Computed values

Q: What does PET-MAD-S 1.6 (machine-learned potential) give for trigonal FrKNaAs (P3̄m1, trigonal) (remark: doubtful: it relaxed to a cell whose proportions differ from the given one's by over 8%)?
A: The cell volume is 361.5 Å³ and the number of atoms in the cell is 8.

Task: estimate the r²SCAN result for orthorhombic BaCu₂Ga₃ (Cmcm, orthorhombic).
Answer: cell volume (24 atoms) 447.6 Å³

Q: What does HSE06 give for tetragonal SrCuSF (P4/nmm, tetragonal)?
A: The cell volume (8 atoms) is 136.1 Å³ and the volume per atom is 17.01 Å³.

Task: estimate the HSE03 result for rhombohedral PdCu₂Cd₂ (R3̄m, rhombohedral).
Answer: cell volume (hexagonal axes) 241.1 Å³, number of atoms in the cell 15 and volume per atom 16.07 Å³

Q: What does PBE give for monoclinic ScCrHfO₅ (Cc, monoclinic)?
A: The cell volume is 375.7 Å³ and the number of atoms in the cell is 32.

Q: What does SCAN give for Na6SbAsO8 (P23)?
A: The cell volume (Z = 1) is 225.6 Å³ and the volume per atom is 14.10 Å³.

Q: What does GAM give for TaPtCuZn (F-43m)?
A: The cell volume (16 atoms) is 242.1 Å³.

Task: estimate the PET-MAD-S 1.6 (machine-learned potential) result for hexagonal NbMo₂N₃ (P6₃/mmc, hexagonal).
Answer: cell volume (12 atoms) 123.4 Å³

Q: What does PET-MAD-S 1.6+D3(BJ) (machine-learned potential) give for anatase-type SnO2 (I41/amd)?
A: The cell volume (Z = 4) is 162.9 Å³.

Q: What does r²SCAN give for monoclinic La₃LuCo₂Sn₅ (Cm, monoclinic)?
A: The cell volume (22 atoms) is 552.8 Å³.

Q: What does PBEsol give for monoclinic PtNiGeSi (P2₁/m, monoclinic)?
A: The cell volume is 112.7 Å³ and the number of formula units Z is 2.

Task: estimate the LDA result for Sc2MoAl3 (R-3m).
Answer: cell volume (hexagonal axes) 307.0 Å³ and number of atoms in the cell 18